Calculated properties

At the r2SCAN level, InW on amorphous ZrO2 (remark: a learned potential made the glass; this method failed a lab check: effective work function on HfO₂) shows a WF_eff of 4.04 eV.

According to r2SCAN, K3CuSn4 in Pmmn, #59 has an average QTAIM atomic volume of K of 25.2 Å^3, an average QTAIM atomic volume of Cu of 23.0 Å^3 and an average QTAIM atomic volume of Sn of 46.2 Å^3.

At the r²SCAN+rVV10 level, β-zirconium nitride bromide (evaluated at temperature T = 300 K) shows a third- to second-order force ratio F3/F2 in percent at classical thermal displacements of 12, a percentage of the inverse lifetime of heat-carrying phonons due to four-phonon collisions of 6 and a coherences' conductivity κC as a percentage of total lattice thermal conductivity of 1.

At the r2SCAN level, La3Rh7Pd2 in R-3m, #166 shows a V/N of 18.2 Å³ per atom.

At the r²SCAN+rVV10 shifted to the HSE06 gap level, RbTlGeOSeS in C2/m, #12 shows a refractive index at 589 nm normal to the ab plane of 2.29, an index of refraction along b at a wavelength of 589 nm of 2.36 and an index of refraction for a-polarized light (589 nm) of 2.49.

According to HSE06, interstitial H in RbBS3 in P2_1/c, #14 has a trap level Et − Ev (+/−) of 1.27 eV and a trap depth Ec − Et (+/−) of 2.21 eV.

According to r2SCAN, Fe2TaIn in Fm-3m has a real part of the relative permittivity at 633 nm of 3.1 and an imaginary part of the dielectric function at 633 nm of 17.

At the r2SCAN level, In3AlP2Sb2 in Pmm2, #25 shows a ρ of 4.896 g cm⁻³, an average nearest-neighbor distance of 2.615 angstrom, a lattice constant a of 4.314 angstrom, a lattice constant b of 4.349 angstrom, a c-axis lattice parameter of 12.24 angstrom and a ⟨dNN⟩ (Sb site, 4-fold coordination) of 2.748 angstrom.

At the PBEsol level, Au substituting for Ag in Zr2Ag in I4/mmm (1 in 9) shows an energy of substitution of -0.98 eV.

According to r2SCAN, Ba3PtAg in Cmmm, #65 has an avg. Bader charge (Ba) of 1.05 e, an avg. Bader charge (Pt) of -1.81 e and an avg. Bader charge (Ag) of -1.35 e.

At the r²SCAN+rVV10 level, RuI2Br in Ama2, #40 shows a net magnetization of 0.094 T and a degree of spin polarisation at the Fermi energy of -100 %.

At the r²SCAN+rVV10 level, InGa5As4 in R3m, #160 shows an In-site Vzz of -29.0 ×10²¹ V/m², an In-site field-gradient asymmetry parameter of 0.00, a size of the In NMR quadrupolar coupling CQ of 542 MHz and a frequency of the uppermost In NQR line of 90.3 MHz.

According to PBE0, interstitial H paired with interstitial H in beta-silicon nitride has a trap level Et − Ev (2+/0) of 1.77 eV and a trap level Et − Ev (0/2−) of 5.42 eV.

At the PBEsol level, MgHg4STe4 in I-4m2, #119 shows a Hill-averaged shear modulus GH of 12.87 GPa, an E_Hill of 35.12 GPa, a C11 of 67.32 GPa, a C12 of 26.11 GPa, a C13 of 37.64 GPa and a C33 of 51.37 GPa.

According to mBJ, GePtO4 in I4_1md, #109 has a calculated Eg^dir of 2.120 eV.

According to r²SCAN+rVV10, zinc aluminum telluride in Fd-3m, #227 has a band center ε_5p − E_VBM of occupied Te states of -2.45 eV.